Computed values

RbNa$_{2}$NpCl$_{6}$ (R3) was studied in r²SCAN+rVV10, where its unsigned on-site spin magnetic moment (Np, w/ SOC) equals 3.56 μ_B and its net spin moment μ$_{S}$ from a spin-orbit calculation equals 3.88 μB per formula unit.

Within DFT-r2SCAN, LiEuW2O8 (P2/c) is found to have an unsigned on-site spin magnetic moment (Eu, w/ SOC) of 5.90 μ_B and a net spin moment μ$_{S}$ from a spin-orbit calculation of 5.98 μB per formula unit.

uranium diarsenide (P4/nmm) was studied in DFT-r2SCAN, where its unsigned on-site spin magnetic moment (U, w/ SOC) equals 1.69 μ_B.

Within r²SCAN+U, UNa<sub>2</sub>F<sub>6</sub> (P-3) is found to have an unsigned on-site spin magnetic moment (U, w/ SOC) of 1.59 μ_B.

Within r²SCAN+rVV10, Tl$_{2}$PuI$_{2}$Br$_{4}$ (Immm) is found to have an unsigned on-site spin magnetic moment (Pu, w/ SOC) of 3.87 μ_B.

Within DFT-r2SCAN, PuPtGe (Imm2) is found to have an unsigned on-site spin magnetic moment (Pu, w/ SOC) of 4.61 μ_B.

Within r²SCAN+U, LaAcCuO$_{4}$ (I4mm) is found to have an unsigned on-site spin magnetic moment (Cu, w/ SOC) of 0.60 μ_B.

K$_{3}$Y$_{2}$PuSe$_{6}$ (C2/m) was studied in r²SCAN+rVV10, where its unsigned on-site spin magnetic moment (Pu, w/ SOC) equals 4.65 μ_B and its net spin moment μ$_{S}$ from a spin-orbit calculation equals 4.86 μB per formula unit.

TlUBr6 (Cc) was studied in r²SCAN+rVV10, where its unsigned on-site spin magnetic moment (U, w/ SOC) equals 1.09 μ_B.

PaUAs$_{4}$ (P4mm) was studied in DFT-r2SCAN, where its unsigned on-site spin magnetic moment (U, w/ SOC) equals 1.73 μ_B.

Co$_{2}$NiIr (P2/m) was studied in DFT-r2SCAN, where its unsigned on-site spin magnetic moment (Ni, w/ SOC) equals 0.64 μ_B, its unsigned on-site spin magnetic moment (Ir, w/ SOC) equals 0.56 μ_B and its net spin moment μ$_{S}$ from a spin-orbit calculation equals 4.96 μB per formula unit.

Ca$_{2}$UPuN$_{4}$ (P2/m) was studied in DFT-r2SCAN, where its unsigned on-site spin magnetic moment (U, w/ SOC) equals 1.01 μ_B, its unsigned on-site spin magnetic moment (Pu, w/ SOC) equals 3.96 μ_B and its net spin moment μ$_{S}$ from a spin-orbit calculation equals 5.77 μB per formula unit.

Within DFT-r2SCAN, Mn$_{5}$Pd$_{6}$Au (Immm) is found to have an unsigned on-site spin magnetic moment (Mn, w/ SOC) of 4.14 μ_B.

Hf3Fe2Ru (P4/mmm) was studied in DFT-r2SCAN, where its unsigned on-site spin magnetic moment (Fe, w/ SOC) equals 1.10 μ_B.

Fr$_{3}$Mn$_{2}$O$_{8}$ (R$\bar{3}$m) was studied in r²SCAN+U, where its unsigned on-site spin magnetic moment (Mn, w/ SOC) equals 0.49 μ_B and its net spin moment μ$_{S}$ from a spin-orbit calculation equals 1.00 μB per formula unit.

Within DFT-r2SCAN, Ba2InPuO6 (P-1) is found to have an unsigned on-site spin magnetic moment (Pu, w/ SOC) of 2.55 μ_B and a net spin moment μ$_{S}$ from a spin-orbit calculation of 2.83 μB per formula unit.

FePd2Au3 (P-1) was studied in DFT-r2SCAN, where its unsigned on-site spin magnetic moment (Fe, w/ SOC) equals 3.45 μ_B and its unsigned on-site spin magnetic moment (Pd, w/ SOC) equals 0.14 μ_B.

Within r²SCAN+U, Li4ScUO6 (C2) is found to have an unsigned on-site spin magnetic moment (U, w/ SOC) of 0.82 μ_B and a net spin moment μ$_{S}$ from a spin-orbit calculation of 0.94 μB per formula unit.

Within DFT-r2SCAN, Ba2Pt3SnO12 (Cm) is found to have an unsigned on-site spin magnetic moment (Pt, w/ SOC) of 0.33 μ_B and a net spin moment μ$_{S}$ from a spin-orbit calculation of 3.42 μB per formula unit.